Ni3Cu3Sn2 (Pm) by DFT (PBEsol) -> conventional cell volume 104.2 Å³, number of atoms in the cell 8
CsCl-type ZrOs by DFT (PBE) -> conventional cell volume 35.34 Å³, number of formula units Z 1
In<sub>4</sub>PAsSb<sub>2</sub> (No. 160) by SevenNet-l3i5 (machine-learned potential) -> conventional cell volume (hexagonal axes) 775.0 Å³, number of formula units Z 3, volume per atom 32.29 Å³
Pt<sub>2</sub>Ge (No. 194) by DFT (PBEsol) -> conventional cell volume 91.75 Å³, number of formula units Z 2
Ca2ThTe2S2 (Cmmm) by DFT (r2SCAN) -> conventional cell volume 439.2 Å³, number of atoms in the cell 14, volume per atom 31.37 Å³
Na<sub>2</sub>Au (No. 140) by MACE-MPA-0 (machine-learned potential) -> conventional cell volume 312.5 Å³, number of atoms in the cell 12
LaNi<sub>2</sub>Cu<sub>3</sub> (No. 191) by DFT (r2SCAN) -> conventional cell volume (6 atoms) 88.02 Å³
AlIn<sub>2</sub>GaN<sub>4</sub> (No. 82) by BLYP+D3(BJ) -> conventional cell volume 214.5 Å³, number of formula units Z 2, volume per atom 13.41 Å³
CsHgBrCl2 (P4/mmm) by r2SCAN+rVV10 -> conventional cell volume 155.2 Å³, number of formula units Z 1
LiAlI<sub>4</sub> (No. 82) by DFT (PBEsol) -> conventional cell volume 469.5 Å³, number of formula units Z 2
LaTaPO (No. 129) by DFT (PBEsol) -> conventional cell volume 145.3 Å³, number of formula units Z 2
ScCuIn (F-43m) by HSE12s -> conventional cell volume (Z = 4) 249.2 Å³
Nb<sub>3</sub>AsP<sub>2</sub> (No. 5) by DFT (PBEsol) -> conventional cell volume (24 atoms) 385.5 Å³
GaAlBAs<sub>3</sub> (No. 156) by WC -> conventional cell volume (6 atoms) 119.0 Å³
GaAlN2 (R3m) by DFT (PBE) -> conventional cell volume (hexagonal axes, 12 atoms) 134.4 Å³, volume per atom 11.20 Å³
InB<sub>3</sub>N<sub>3</sub>P (No. 44) by GFN1-xTB (tight binding) (remark: doubtful: it relaxed to a cell whose proportions differ from the given one's by over 8%) -> conventional cell volume 262.7 Å³, number of atoms in the cell 16